Formula, Space group, Functional, Interband contribution to ε_2 at 3 eV, Interband contribution to ε_2 at 5 eV
epsilon-ZrH2, I4/mmm, r²SCAN, 11, 4.4